Crystal	Space group	Functional	Result
orthorhombic Ca5Y2Se8 (calcium yttrium selenide)	Immm	r²SCAN	conventional cell volume (Z = 2) 818.4 Å³; volume per atom 27.28 Å³
monoclinic CdMnSeTe	Cm	SevenNet-l3i5 (machine-learned potential)	volume of the unit cell 734.5 Å³; number of atoms in the cell 24
CaZnO2	Pnma	MACE-MPA-0 (machine-learned potential)	unit cell volume 198.9 Å³; number of formula units Z 4; volume per atom 12.43 Å³
orthorhombic Rb2VO3 (rubidium vanadium oxide)	Cmce	r2SCAN+rVV10	unit cell volume (Z = 8) 910.6 Å³
chalcopyrite CuGaS2	I-42d	LAK	unit cell volume (16 atoms) 311.8 Å³
orthorhombic Ba2HoVTe5 (barium holmium vanadium telluride)	Cmc2_1	GGA-PBE	unit-cell volume 1298 Å³; number of formula units Z 4; volume per atom 36.06 Å³
monoclinic Al4NP2As	Pm	r2SCAN+rVV10	volume of the conventional unit cell (Z = 1) 143.2 Å³; volume per atom 17.90 Å³
NbCoSi	F-43m	LDA	volume of the conventional unit cell 169.3 Å³; number of formula units Z 4
orthorhombic ordered K0.5Na0.5C	Pnma	r2SCAN+D3(BJ)-ATM	cell volume 300.0 Å³; number of atoms in the cell 16; volume per atom 18.75 Å³
tetragonal TiNi9Si2 (titanium nickel silicide)	P4/mmm	r²SCAN	volume of the conventional unit cell (Z = 1) 128.6 Å³
Ta2GaB	P63/mmc	N12	unit cell volume (8 atoms) 117.1 Å³; volume per atom 14.64 Å³
tetragonal BaPd2PAs	P4mm	SCAN	volume of the unit cell 107.3 Å³; number of atoms in the cell 5; volume per atom 21.46 Å³
Ga6AsSb5	Cm	PBE+D3	unit-cell volume 687.3 Å³; number of formula units Z 2
hexagonal Nb4ZnGaC2 (niobium zinc gallium carbide)	P-6m2	HSE	volume of the unit cell 115.4 Å³; number of formula units Z 1
tetragonal MgO (magnesium oxide)	I4/m	B3LYP	unit cell volume 227.0 Å³; number of formula units Z 8; volume per atom 14.19 Å³
Zr32O9N27	P31m	r²SCAN	cell volume V (Z = 1) 853.4 Å³